DFT results

| Compound | Space group | Method | Remark | Result |
|---|---|---|---|---|
| Hf2SnTe6 | P-3m1 | PBE+D3(BJ) | - | volume of the conventional unit cell 266.9 Å³; number of formula units Z 1 |
| monoclinic double perovskite Sr2YbNbO6 | - | HSE06 | - | volume of the conventional unit cell 275.8 Å³; number of atoms in the cell 20 |
| Cu3NbSe3Te | R3m | OFR2 | - | volume of the conventional unit cell (hexagonal axes, Z = 3) 548.8 Å³ |
| marcasite-type RuAs2 | #58 | RPBE | - | volume of the conventional unit cell 104.8 Å³; number of atoms in the cell 6 |
| PdPtTe2 | R3m | LDA | - | volume of the conventional unit cell (hexagonal axes, 12 atoms) 262.5 Å³ |
| CoPTe | #61 | r2SCAN | - | volume of the conventional unit cell (Z = 8) 405.2 Å³ |
| NaAlS2 | #160 | r2SCAN | - | volume of the conventional unit cell (hexagonal axes) 215.8 Å³; number of atoms in the cell 12 |
| Cd2GeSiO6 | #146 | PBEsol | - | volume of the conventional unit cell (hexagonal axes) 325.2 Å³; number of formula units Z 3 |
| MnCo2Ni2 | #12 | HISS | doubtful | volume of the conventional unit cell 125.7 Å³; number of atoms in the cell 10 |
| FePtPdNi | #10 | r2SCAN | - | volume of the conventional unit cell 54.09 Å³; number of formula units Z 1 |
| SrPtTe | #109 | PET-OMat-S (machine-learned potential) | - | volume of the conventional unit cell 330.3 Å³; number of formula units Z 4 |
| HfGeSi4N8 | #216 | PBE | - | volume of the conventional unit cell 541.3 Å³; number of formula units Z 4 |